Simulation summary

r2SCAN run on Nb2Zn3Al (R-3m, rhombohedral) finished: unit-cell volume (hexagonal axes) = 269.1 Å³, number of formula units Z = 3, volume per atom = 14.95 Å³
r²SCAN+SOC run on TiAl2 (I4/mmm) finished: unit cell volume = 95.93 Å³, number of formula units Z = 2
r²SCAN+rVV10 run on Rb2NpBr4F2 (C2/m, monoclinic) finished: cell volume = 534.2 Å³, number of atoms in the cell = 18
r²SCAN+rVV10 run on ordered HfPtSn0.5Ge0.5 (P-4m2, tetragonal) finished: unit cell volume (6 atoms) = 120.5 Å³